Computed values

[r2SCAN+U+rVV10] CuGa₂Se₄O₁₂ (P2₁/c, monoclinic) (remark: the magnetic order is undecided): total magnetic moment = 0.00 μB per formula unit
[r2SCAN+U] W₂TiO₆ (P2₁, monoclinic): total magnetic moment = 2.00 μB per formula unit